Computed values

At the r2SCAN level, InMg2Ca5 in Pbam shows a magnesium electric field gradient (V_zz) of 0.30 ×10²¹ V/m², a magnesium electric field gradient (EFG) asymmetry parameter of 0.24, a Mg quadrupolar coupling constant C_Q (absolute value) of 1.46 MHz, a max. NQR freq. (Mg) of 0.434 MHz, an indium electric field gradient (V_zz) of 6.80 ×10²¹ V/m² and an indium electric field gradient (EFG) asymmetry parameter of 0.11. At the r2SCAN+rVV10 shifted to the HSE06 gap level, Cu(C4H4N2)(SCN) in P21 shows a long-wavelength refractive index of 1.99, an electronic dielectric constant of 3.96, a RI at 589 nm of 2.09, a birefringence in the long-wavelength limit of 0.533, a birefringence at a wavelength of 589 nm of 0.610 and an optical absorption edge at 1 μm⁻¹ (direct transitions only) of 2.54 eV. At the r2SCAN + SOC level, ZnTlCsF6 in Imma shows a spin splitting of the valence band of 0.00 meV, an α (VB spin splitting) of 0.00 eV Å, a conduction-band spin splitting of 0.00 meV and a CB spin-splitting coefficient α of 0.00 eV Å. At the PBEsol level, InZr3Bi5 in P6/mmm shows an atomic volume of 30.3 Å³/atom. According to HSE06, Cu3OF5 in Pc has a calculated electronic band gap of 2.09 eV. At the r2SCAN level, WTi3N4 in Pm-3m shows a crystal density of 8.28 g/cm³, a cohesion energy of 6.59 eV/atom and a density of states at the Fermi energy of 0.49 per eV per atom. At the r2SCAN with HSE06 band edges level, F at the O position in ZrLu2O5 in Cmcm (on the 8f position with (x, y, z) = (0, 0.05, 0.62)) shows a zero-phonon energy for hole capture at a centre of charge 0 of 4.80 eV, an E_rel (h⁺ capture at q = 0) of 1.06 eV, an average phonon energy for hole capture in charge state 0 of 71 meV, a lower limit of the Huang-Rhys parameter for hole capture at q = 0 of 15.0, a classical nonradiative hole-trapping barrier (defect charge 0 before capture) of 3.31 eV and a vertical emission energy for radiative hole capture by the 0 state of 3.74 eV. According to r2SCAN with the coupling to phonons, Ti2InN in P63/mmc has a γ (r2SCAN, with SOC correction if any) of 7.30 mJ/(mol K²). At the r2SCAN level, ordered Sn0.5Si0.5F3 in Fm-3m shows a C11 of 133 GPa, a C12 of 25.0 GPa and a C44 of 4.1 GPa. At the r2SCAN shifted to the HSE06 gap level, rhombohedral BiAgSe2 shows a calculated excess of the optical onset over the energy gap of 0.67 eV, an optical absorption edge at 10 μm⁻¹ (direct transitions only) of 1.83 eV, a direct optical absorption coefficient α at λ = 589 nm of 23 per μm and a limiting efficiency of a 0.5-micrometre-thick solar cell based on the direct absorption spectrum of 11.8 %. According to r2SCAN, RbCd(NO2)3 in R3 (remark: signs depend on the cell's orientation) has a piezoelectric coefficient d11 of 6.2 pC/N, a piezoelectric coefficient d14 of -2.0 pC/N, a piezoelectric coefficient d15 of -2.4 pC/N, a piezoelectric coefficient d22 of 0.8 pC/N, a piezoelectric coefficient d31 of -0.9 pC/N and a piezoelectric coefficient d33 of 0.8 pC/N. According to HSE06, Be at the B position next to a vacant B site in h-BN (remark: Be_B–v_B(0) can rearrange into a lower defect; Be_B–v_B(0) has rearranged away from the named sites; Be_B–v_B can rearrange into a lower defect) has a M_tot (q = 0) of 2 Bohr magnetons.